First-principles data

Calculations on Pb2Sc2S3Po2 (P-3m1, #164) with r²SCAN+rVV10 yield a conventional cell volume of 240.0 Å³ and a number of formula units Z of 1.
With r²SCAN, we obtain for W2Fe3P (P6_3/mmc, #194) a conventional cell volume of 149.3 Å³ and a number of formula units Z of 2.
Calculations on SnTaS2Te2 (P3m1, #156) with r²SCAN+D3(BJ) yield a conventional cell volume of 152.2 Å³ and a number of formula units Z of 1.
Calculations on chalcopyrite CdSnAs2 with SG4 yield a conventional cell volume of 446.5 Å³ and a number of atoms in the cell of 16.